First-principles data

With DFT-LDA, we obtain for PbSnBr₄ [#166] a cell volume V (hexagonal axes) of 572.8 Å³ and a number of atoms in the cell of 18.

Calculations on TiTaO₄ [#18] with r2SCAN meta-GGA yield a cell volume V (Z = 2) of 134.5 Å³ and a volume per atom of 11.21 Å³.

Calculations on LaAgSb₂ [#129] with r2SCAN meta-GGA yield a cell volume V of 215.1 Å³ and a number of formula units Z of 2.

With mBEEF, we obtain for Rb₅LiSOTe [#99] a cell volume V (Z = 1) of 358.8 Å³ and a volume per atom of 39.86 Å³.

With SevenNet-0 (machine-learned potential), we obtain for Hf₂WSi₆ [#21] a cell volume V of 272.6 Å³ and a number of formula units Z of 2.

With PET-OMat-S (machine-learned potential), we obtain for Nb3Mo3AgAl [Pmm2] a cell volume V (Z = 1) of 134.7 Å³.

With r2SCAN meta-GGA, we obtain for Zr₄Ir₂Co [#166] a cell volume V (hexagonal axes, Z = 3) of 406.9 Å³.

With r2SCAN meta-GGA, we obtain for Cr3Si [Pm-3n] a cell volume V (Z = 2) of 89.45 Å³.

With DFT (PBEsol), we obtain for AlBC [#187] a cell volume V (Z = 1) of 28.18 Å³.

With DFT (PBE), we obtain for URh₃B₂ [#191] a cell volume V (6 atoms) of 79.32 Å³.

With r2SCAN+rVV10, we obtain for C7H7N3O3 [Pmn21] a cell volume V of 380.0 Å³, a number of formula units Z of 2 and a volume per atom of 9.500 Å³.

Calculations on MgZnO₂ [#156] with DFT (PBE) yield a cell volume V of 147.4 Å³ and a number of formula units Z of 3.

With MACE-MPA-0+D3(BJ) (machine-learned potential), we obtain for In₆TeSe₂S₃ [#8] a cell volume V of 707.5 Å³, a number of formula units Z of 2 and a volume per atom of 29.48 Å³.

With r2SCAN meta-GGA, we obtain for Nb4MoGe3 [I4/mcm] a cell volume V (32 atoms) of 521.6 Å³.

With r2SCANh, we obtain for Mo₄SiO₈ [#216] a cell volume V of 554.8 Å³ and a number of formula units Z of 4.

Calculations on C₂₇H₂₄FeN₂ [#1] with r2SCAN+rVV10 yield a cell volume V (Z = 1) of 491.9 Å³.

Calculations on Mg₂Pt₂Si₃ [#12] with DFT (PBEsol) yield a cell volume V (14 atoms) of 221.5 Å³.

Calculations on La3Au5Si2 [Cmcm] with r2SCAN meta-GGA yield a cell volume V (Z = 4) of 927.6 Å³.

Calculations on TaWV2C4 [P2/m] with OFR2 yield a cell volume V (8 atoms) of 78.89 Å³.

With r2SCAN meta-GGA, we obtain for ZrSn₂PtSe₈ [#12] a cell volume V (24 atoms) of 629.3 Å³ and a volume per atom of 26.22 Å³.

With r2SCAN+rVV10, we obtain for ordered AgInSe₀.₅S₁.₅ [#5] a cell volume V of 400.2 Å³ and a number of atoms in the cell of 16.

Calculations on ordered Cd₂P₃I₀.₅Cl₀.₅ [#5] with revPBE yield a cell volume V (24 atoms) of 595.0 Å³.

Calculations on HfNbRuCu [#47] with r2SCAN+rVV10 yield a cell volume V (Z = 1) of 63.89 Å³.

Calculations on Ag2ZnSnS4 [Pc] with r2SCAN+SOC yield a cell volume V of 368.3 Å³ and a number of formula units Z of 2.